compound & space group & case & theory & remark & electron effective mass [m_e] \\
\hline
GaSeCl & P63mc & - & r²SCAN & - & 0.21 \\
GaAl2PAs2 & P3m1 & - & SCAN & - & 0.33 \\
half-Heusler ScNiSb & - & +1% biaxial strain parallel to (111) & rSCAN & doubtful: the gap is so narrow that the bands may be inverted & 0.82 \\
ScGaN2 & R-3m & - & GGA-PBE & - & 0.50 \\
NaNCO & R3m & 2.5 GPa & SCAN & doubtful: the cell isn't fully relaxed & 0.61 \\
BaZr2SnO6 & R3m & - & r²SCAN+rVV10 & - & 0.99 \\
chalcopyrite LiGaTe2 & - & 2 GPa & optB88-vdW & - & 0.36 \\
TaSbO4 & Pna21 & - & r²SCAN & - & 1.43 \\